Calculated properties

DFT (r2SCAN) predicts that the (20-21) surface of Ta4Al3 [P6/mmm] has an E_ad of H using r²SCAN of -0.978 eV.